DFT results

r²SCAN predicts that SrCa₂Al₆ (P6/mmm) has an energy above hull (E_hull) of 85 meV/atom, a cohesive energy of 3.31 eV atom⁻¹, a total density of states (TDOS) at EF of 0.46 per eV per atom, an unenhanced Sommerfeld coefficient γ of 9.72 mJ/(mol K²) and a calculated density of 2.51 g/cc.